DFT results

crystal & space group & functional & result \\
\hline
Zr$_5$Au$_3$S & P6$_3$/mcm, No. 193 & r2SCAN & V$_{zz}$(S) -2.70 ×10²¹ V/m²; EFG asymmetry parameter η at the S site 0.00; S quadrupolar coupling magnitude 4.54 MHz; highest S NQR frequency 2.27 MHz \\
LaRh3Ga2 & P6/mmm & r2SCAN & bulk modulus K 153 GPa \\
Al$_2$TeS$_2$ & I4$_1$md, No. 109 & r2SCAN+rVV10 & vibrational contribution to the free energy at 50 K 46 meV per atom; vibrational contribution to the free energy at 100 K 43 meV per atom; vibrational contribution to the free energy at 200 K 27 meV per atom; vibrational contribution to the free energy at 298 K 3 meV per atom; vibrational contribution to the free energy at 600 K -112 meV per atom; vibrational contribution to the free energy at 1000 K -322 meV per atom \\
MgCuZn$_{11}$ & C2/m, No. 12 & r2SCAN & stiffness coefficient c$_{46}$ -2.0 GPa \\